With GGA-PBEsol, we obtain for BeOsSi (I4mm, tetragonal) an E_f of -0.5 eV/atom.
Calculations on Ba6NiAg3 (P21/c, monoclinic) with r²SCAN yield an E_f of -0.1 eV/atom.
Calculations on TiLiB (Cmcm) with GGA-PBEsol yield an E_f of -0.4 eV/atom.
Calculations on RbCu2VS4 (Ama2, orthorhombic) with r²SCAN yield an E_f of -1.0 eV/atom.